1. ZnGe3Sb2 in P-421m: r²SCAN unit cell volume 329.2 Å³, number of formula units Z 2